compound	space group	functional	electron effective mass m* [mₑ]
Mg2CoV2O8	Cmce	r²SCAN+U	5.70